| Compound | Symmetry | Method | Result |
|---|---|---|---|
| CuCoHfS4 | Imma, no. 74 | DFT (r2SCAN) | E_hull 54 meV/atom; E_coh 4.81 eV per atom; theoretical density 5.76 g/cc; formation enthalpy with spin-orbit coupling -0.979 eV per atom |
| K2BiPuO6 | Fm-3m, no. 225 | r2SCAN+U | E_hull 28 meV/atom; theoretical density 6.55 g/cc |